Calculated properties

tetragonal BaSrGa [I4mm, #107] by r²SCAN+rVV10 => magnetic moment per atom 0.08 μ_B/atom
FePtSbO6 [P-31c] by r²SCAN+U => magnetic moment per atom 0.00 μ_B/atom
tetragonal InAlSnO4 [P4/nmm, #129] by r²SCAN+rVV10 => magnetic moment per atom 0.00 μ_B/atom
orthorhombic K2CoTiS4 [Fddd, #70] by r²SCAN+rVV10 => magnetic moment per atom 0.00 μ_B/atom